DFT results

With r2SCAN, we obtain for orthorhombic Co2Ge7Sc3 (Cmmm) a 3d-projected local density of states at the Fermi level per eV per scandium atom of 0.63, a 3d-projected local density of states at the Fermi level per eV per cobalt atom of 0.84, a 4s-projected local density of states at the Fermi level per eV per germanium atom of 0.054 and a 4p-projected local density of states at the Fermi level per eV per germanium atom of 0.25.
With r2SCAN+rVV10, we obtain for triclinic C16H14N2O3S (P-1) an electron effective mass m_n* (density of states) of 4.8 m_0, a conduction-band effective DOS at 300 K of 2.6e+20 per cm³, a CB1–CB2 separation of 0.08 eV, a hole effective mass of 12 m_0, a hole density-of-states effective mass of 11 m_0 and a N_V (300 K) of 9.6e+20 per cm³.
Calculations on triclinic La8O32TaV7 (P1) with HSE06 yield a computed VBM–CBM gap of 5.20 eV.
Calculations on monoclinic C5H5N5O (P2_1/c) with r2SCAN+rVV10 yield a valence-band hole effective mass at an angle of 4° to a of 1.6 m_0, a hole eff. mass (4° from ab-plane normal) of 15 m_0 and a hole effective mass along the b axis of 19 m_0.
With r2SCAN, we obtain for hexagonal Fe6ScSn6 (P6/mmm) a dν/dP of the highest-wavenumber mode of 4.4 cm-1/GPa, a mode Grüneisen parameter of the highest-frequency phonon of 1.83, a min. Grüneisen γ (modes ≥ 50 cm-1) of 1.13 and an incompressibility of 106 GPa.
Calculations on α-B6O with derived from diffusion Monte Carlo on cohesion (with LDA's fixed nodes) and from the RPA on formation and cohesion (on r2SCAN's orbitals) yield a cohesive energy missed by the RPA of 0.40 eV atom⁻¹.
Calculations on orthorhombic GaNiTb (Pnma) with r2SCAN yield a L* value of 78, an a* value of 1, a CIELAB b* of 7 and a C*_ab of 7.
With r2SCAN+rVV10, we obtain for a-Sn–In–Al–O (23.9 at.% Sn, 7.4 at.% In, 3.9 at.% Al and 64.8 at.% O) (remark: a learned potential made the glass) a Cahill minimum lattice thermal conductivity at 300 K of 0.99 W m⁻¹ K⁻¹, a glass-limit thermal conductivity from Cahill's formula for T ≫ Θ_D of 1.1 W m⁻¹ K⁻¹, a longitudinal sound speed c_L of 5.31 km/s and a transverse sound speed c_T of 2.79 km/s.
With r2SCAN, we obtain for orthorhombic F4MgSr (Cmcm) a band gap E_g neglecting spin-orbit coupling (r2SCAN) of 7.36 eV.
Calculations on tetragonal Au2PtZn (P4mm) with r2SCAN yield an average volume per atom of 15.9 Å³/atom.
With rVV10, we obtain for MgV2Br6 (C2/m) (on the lattice of MgV2Cl6) a lowest zone-centre optic mode frequency (negative when imaginary) of 62.78 cm⁻¹.
With r2SCAN, we obtain for orthorhombic MgO5Te2 (Pbcn) (T = 300 K) a cubic anharmonic force as a percentage of the harmonic force at classical thermal displacements of 16, a percentage contribution of four-phonon processes to the scattering of heat-carrying phonons of 8 and a coherences' conductivity κ_C as a percentage of total lattice thermal conductivity of 16.